AM05 run on Ba4TiRu3O12 in R-3m, pressurized to 5 GPa finished: magnetic moment per atom = 0.11 Bohr magnetons per atom
r²SCAN+D3 run on V5Ge3 in I4/mcm (remark: in its own antiferromagnetic order) finished: magnetic moment per atom = 0.00 Bohr magnetons per atom
GGA-PBEsol run on Li4PdPt in P6/mmm finished: magnetic moment per atom = 0.00 Bohr magnetons per atom
r²SCAN+U run on Ba2VO4 in I4/mmm finished: magnetic moment per atom = 0.00 Bohr magnetons per atom
r²SCAN run on HfTaRu2 in Fm-3m finished: magnetic moment per atom = 0.08 Bohr magnetons per atom
r²SCAN+rVV10 run on FrAuNpTe3 in Cmcm finished: magnetic moment per atom = 0.00 Bohr magnetons per atom
r²SCAN run on Sm2C2Te in C2/c (remark: 4f moments left out) finished: magnetic moment per atom = 0.00 Bohr magnetons per atom
r²SCAN run on NiIr2Pt in P4mm finished: magnetic moment per atom = 0.00 Bohr magnetons per atom
HSE run on NaFeSb2O6 in R3 (remark: not the ground state) finished: magnetic moment per atom = 0.50 Bohr magnetons per atom
r²SCAN+U run on Cs2NaCoF6 in C2/m finished: magnetic moment per atom = 0.40 Bohr magnetons per atom
r²SCAN run on Y2MnRh5B2 in P4/mbm finished: magnetic moment per atom = 0.00 Bohr magnetons per atom
r²SCAN+U run on NiGeTeO6 in P-31c finished: magnetic moment per atom = 0.00 Bohr magnetons per atom
r²SCAN run on MgPaUO6 in P-31c finished: magnetic moment per atom = 0.11 Bohr magnetons per atom
GGA-PBEsol run on Cr3Au5 in Cmmm (remark: not the ground state) finished: magnetic moment per atom = 1.50 Bohr magnetons per atom
GGA-PBEsol run on spinel MgV2O4 in Fd-3m, -1.6% uniaxial strain along [001] (remark: not the ground state) finished: magnetic moment per atom = 0.54 Bohr magnetons per atom
MS-B86bl run on Hf3V2Se9Te in P3m1 finished: magnetic moment per atom = 0.15 Bohr magnetons per atom